| Crystal | Space group | Theory | Remark | Result |
|---|---|---|---|---|
| ZrMoN2 | P-6m2 | vdW-DF-cx | - | cell volume V 50.91 Å³; number of atoms in the cell 4 |
| BiAuF6 | Fm-3m | MACE-MPA-0 (machine-learned potential) | - | cell volume V 679.3 Å³; number of formula units Z 4 |
| AgNO3 | P21212 | GGA-PBEsol | - | cell volume V (Z = 2) 128.9 Å³ |
| Mn2Co3Ga | Cmmm | HISS | doubtful: it relaxed to a cell whose proportions differ from the given one's by over 8% | cell volume V 167.1 Å³; number of formula units Z 2 |
| HfTiH3 | C2/m | r2SCAN meta-GGA | - | cell volume V (Z = 4) 185.2 Å³ |
| YGeTe | P4/nmm | optB86b-vdW | - | cell volume V 149.6 Å³; number of formula units Z 2; volume per atom 24.94 Å³ |
| rutile MoO2 | P42/mnm | r2SCAN+D3(BJ) | - | cell volume V (Z = 2) 68.31 Å³; volume per atom 11.38 Å³ |
| Ba16Mn7ZrO32 | C2/m | r2SCAN+U | - | cell volume V (112 atoms) 1669 Å³ |
| Li2ZrTeO6 | R3 | SevenNet-l3i5 (machine-learned potential) | - | cell volume V (hexagonal axes, Z = 3) 335.0 Å³ |
| Ag3PO4 | Pmn2_1 | r2SCAN meta-GGA | - | cell volume V 221.0 Å³; number of atoms in the cell 16 |
| Cs3RbPb2Si2 | I-4c2 | r2SCAN meta-GGA | - | cell volume V 2732 Å³; number of formula units Z 8; volume per atom 42.68 Å³ |
| Zr2SnGe3 | Pmma | r2SCAN meta-GGA | - | cell volume V 232.7 Å³; number of atoms in the cell 12; volume per atom 19.39 Å³ |
| ErNiSn | P63mc | r2SCAN meta-GGA | - | cell volume V (Z = 2) 120.4 Å³; volume per atom 20.06 Å³ |
| NaBiS2 | P4/mmm | GGA-PBE | - | cell volume V (Z = 1) 93.71 Å³ |
| Nb2Mn3Sn | R-3m | BLYP | - | cell volume V (hexagonal axes) 284.7 Å³; number of formula units Z 3 |
| Ge2SnSe2Te | Imm2 | GGA-PBEsol | - | cell volume V 298.1 Å³; number of atoms in the cell 12 |
| TiAl | P-3m1 | DFT-LDA | - | cell volume V (Z = 2) 63.84 Å³ |
| NaF2H | P6_3/mmc | r2SCAN meta-GGA | - | cell volume V 92.86 Å³; number of formula units Z 2 |
| TaOF2 | P4/mmm | r2SCAN+rVV10 | - | cell volume V (4 atoms) 64.16 Å³; volume per atom 16.04 Å³ |
| Be2Cd2SeS3 | Pm | r2SCAN meta-GGA | - | cell volume V 159.8 Å³; number of atoms in the cell 8; volume per atom 19.97 Å³ |
| InVO4 | I4_1/a | AM05+U | - | cell volume V (Z = 4) 265.8 Å³ |
| NaCl-type MgSe | - | r2SCAN meta-GGA | - | cell volume V 163.1 Å³; number of formula units Z 4 |
| CsNb(AsO4)2 | C2/m | r2SCAN+rVV10 | - | cell volume V (Z = 2) 413.5 Å³ |
| KHg2In | Fm-3m | r2SCAN meta-GGA | - | cell volume V (16 atoms) 450.4 Å³ |
| Ba4SnGeBi4 | Cm | GGA-PBEsol | - | cell volume V (20 atoms) 737.2 Å³ |
| Fe2Pd | Fd-3m | EAM (force field) | - | cell volume V 307.9 Å³; number of atoms in the cell 24 |
| Ca2Pt7HgP3 | I-4m2 | r2SCAN meta-GGA | - | cell volume V 446.9 Å³; number of atoms in the cell 26; volume per atom 17.19 Å³ |
| CoBe4B | R3m | r2SCAN meta-GGA | - | cell volume V (hexagonal axes) 131.4 Å³; number of formula units Z 3 |
| SrY3Si4 | Cmcm | r2SCAN+rVV10 | - | cell volume V 729.9 Å³; number of atoms in the cell 32 |
| TaNbSe8 | P422 | DFT-LDA | - | cell volume V 221.1 Å³; number of formula units Z 1; volume per atom 22.11 Å³ |
| NbTaCSi | R3m | GGA-PBEsol | - | cell volume V (hexagonal axes, 12 atoms) 166.7 Å³ |
| ZnIn3AsTe4 | P1 | PBEsol+D3 | - | cell volume V (9 atoms) 279.4 Å³ |